Al4 Ba2 Cu1 Pd1 [Amm2] was studied in DFT (r2SCAN), where its ε″ (interband, 3 eV) equals 10 and its ε″ (interband, 5 eV) equals 5.2.
Hf2ZnSi2 [C2/m] was studied in DFT (r2SCAN), where its ε″ (interband, 0.5 eV) equals 66, its ε″ (interband, 0.75 eV) equals 46, its ε″ (interband, 1 eV) equals 38, its ε″ (interband, 1.25 eV) equals 31, its ε″ (interband, 1.5 eV) equals 26 and its ε″ (interband, 2 eV) equals 21.